First-principles data

Crystal & Space group & Case & Theory & Remark & ω_max(Γ) [cm⁻¹] \\
\hline
InCrWO6 & P-31c & - & r2SCAN+U & without LO-TO splitting & 813 \\
B33 ZrAl & - & - & DFT-r2SCAN & without LO-TO splitting & 394 \\
TiSn3S3Se5 & P3m1 & +0.8% uniaxial strain along [1-100] & rVV10 & without LO-TO splitting & 303 \\
In4S4TeSe & Imm2 & +1.5% shear strain between [010] and [001] & DFT-PBEsol & without LO-TO splitting & 337 \\
V6Mo3MnCr2 & Cmmm & +1.2% uniaxial strain along [010] & DFT-PBEsol & without LO-TO splitting & 338 \\
Ba2Fe(BO3)2 & P-1 & - & r2SCAN+U & without LO-TO splitting & 1233 \\
LaPdZnGe2 & I-4m2 & ε_biax = +2% in the (110) plane, all other strains zero & DFT-r2SCAN & without LO-TO splitting & 207 \\
Mg2GaSi & Amm2 & -2.25% uniaxial strain along [100] & SevenNet-l3i5 (machine-learned potential) & without LO-TO splitting & 289 \\
SrAg4Sb2 & R-3m & +1% uniaxial deformation along [11-20] & DFT-PBEsol & without LO-TO splitting & 152 \\
RuSbAs & P2_1/c & - & DFT-PBEsol & without LO-TO splitting & 293 \\
Cs5H4F & R-3m & - & DFT-r2SCAN & without LO-TO splitting & 721 \\
tellurium pentoxide & P2_1 & - & DFT-r2SCAN & without LO-TO splitting & 817 \\
MgTiGa2 & P4/mmm & - & DFT-PBEsol & without LO-TO splitting & 325 \\
ZnBiO2I & I4mm & - & AM05 & without LO-TO splitting & 498 \\
ordered Fe2Ga0.5Al0.5Sn & Pmmm & - & DFT-PBEsol & without LO-TO splitting & 314 \\
LaSc2InN4 & P4/mmm & - & PET-MAD-S 1.6 (machine-learned potential) & without LO-TO splitting & 543 \\